We ran rVV10 on GeBi2Sb2Te7 in #156 and found that its unit-cell volume is 407.3 Å³ and its number of formula units Z is 1.